First-principles data

r2SCAN+rVV10 predicts that Ag3Cd3Ga11Te20 in R3 (temperature: 300) has a phonon thermal conductivity along the c axis at 300 K from r2SCAN Boltzmann transport calculations of 0.42 W/(m·K).
r2SCAN+SOC predicts that electron transport in Ag2SnTeSe2 in Cmc2_1 (remark: The undoped crystal's own electrons and holes change the coefficient by 10 μV/K or more up to 10¹⁸ per cm³ at 600 K and up to 10¹⁹ at 900 K, and the second set's often at heavier doping and lower temperature too. Those values hang on the gap, and on giving electrons and holes the same relaxation time. r2SCAN usually makes a gap too narrow. HSE06 gives these bands a gap of 0.63 eV) has a thermoelectric power at 600 K and a carrier density of 1e+18 cm⁻³ of -157 uV/K, a thermoelectric power at 600 K and a carrier density of 1e+19 cm⁻³ of -102 uV/K and a thermoelectric power at 600 K and a carrier density of 1e+20 cm⁻³ of -56 uV/K.
r2SCAN+rVV10 shifted to the HSE06 gap predicts that C11H12AgBrN2 in P-1 has a zero-frequency electronic refractive index of 1.84, a clamped-ion dielectric permittivity ε(∞) of 3.37, a RI at 589 nm of 1.89, a zero-frequency electronic birefringence Δn(0) of 0.164, a birefringence Δn at 589 nm of 0.175 and a reciprocal dispersive power of 22.
r2SCAN+SOC gives electron transport in YTeO3(NO3) in Cmce (remark: The electrons are so heavy that they may hop rather than move in bands, which the calculation assumes) a thermoelectric power at 300 K and a carrier density of 1e+18 cm⁻³ of -742 uV/K, a thermoelectric power at 300 K and a carrier density of 1e+19 cm⁻³ of -544 uV/K, a thermoelectric power at 300 K and a carrier density of 1e+20 cm⁻³ of -347 uV/K and a thermoelectric power at 300 K and a carrier density of 1e+21 cm⁻³ of -156 uV/K.
DFT-r2SCAN gives GaAmTeO6 in P-31c a Ga 4s orbital occupancy per atom of 0.5, a VBM-referenced center of mass of the occupied Ga 4s partial DOS of -7.36 eV, a Ga 4p orbital occupancy per atom of 0.7, a VBM-referenced center of mass of the occupied Ga 4p partial DOS of -5.42 eV, an Am 6d orbital occupancy per atom of 1.0 and a VBM-referenced center of mass of the occupied Am 6d partial DOS of -4.71 eV.
DFT-r2SCAN gives Ca3Pt2As3 in Cmcm an unscreened intraband plasma energy of 2.46 eV, a minimum unscreened plasma energy over polarizations of 1.11 eV, a lowest volume plasmon energy Ep of 14.68 eV, a solar-weighted absorptance of an optically thick sample of 58 %, a T_lum (film thickness 10 nm) of 32 % and a hyperbolic bandwidth of 0.16 eV.
SevenNet-0 (machine-learned potential) predicts that Sc2Se3 in Pnma (ε_biax = +3% in the (001) plane) (remark: without LO-TO splitting) has a highest Γ-point phonon frequency of 240 cm-1.
r2SCAN with HSE06 band edges predicts that Br on S's site in FePS in P21/c has a number of unpaired spins in charge state +1 of 0.00 and a number of unpaired spins in charge state 0 of 1.